Compound & Symmetry & System & Theory & Remark & Result \\
\hline
Cr$_2$TcAsO$_6$ & P1 & - & r²SCAN+U & - & mean Cr Bader volume 9.2 Å3; mean Tc Bader volume 10.8 Å3; mean As Bader volume 12.3 Å3; mean O Bader volume 12.1 Å3 \\
Mn$_4$NiAl$_5$ & P4/mmm & - & r2SCAN & - & Mn 3d electron count per atom (filled states) 5.8; E$_F$-referenced center of mass of the occupied Mn 3d partial DOS -2.38 eV; Ni 3d electron count per atom (filled states) 9.0; E$_F$-referenced center of mass of the occupied Ni 3d partial DOS -2.49 eV; Al 3p electron count per atom (filled states) 2.5; E$_F$-referenced center of mass of the occupied Al 3p partial DOS -3.89 eV \\
TiCrMnAl & F$\bar{4}$3m & - & LDA & doubtful: it includes the strain energy of another functional's geometry & formation enthalpy -0.05 eV atom⁻¹ \\
Si$_2$N$_2$O (100)/PbO (100) stack & - & - & r²SCAN+rVV10 & - & shortest nearest-neighbour distance across the interface 2.41 Å \\
HfZr$_4$C$_4$ & I4/m & - & r2SCAN & - & unit-cell parameter a 7.447 Å; c-axis length 4.695 Å; density 7.544 g cm⁻³; average distance from each atom to its closest neighbor 2.245 Å; smallest interatomic separation 2.236 Å \\
Er3O2F5 & Pnma & at 300 K & r2SCAN & - & wavenumber below which vibrational modes carry 50% of the heat current 54 cm⁻¹; wavenumber below which vibrational modes carry 90% of the heat current 156 cm⁻¹ \\
Ba$_2$PtNpO$_6$ & C2/m & - & r²SCAN+U & - & magnitude of m$_s$(Np) with SOC 0.94 μB \\
BaPt$_2$SnSb & P2$_1$/m & - & r2SCAN & - & mean Ba Bader volume 25.1 Å3; mean Pt Bader volume 25.7 Å3; mean Sn Bader volume 21.3 Å3; mean Sb Bader volume 23.1 Å3 \\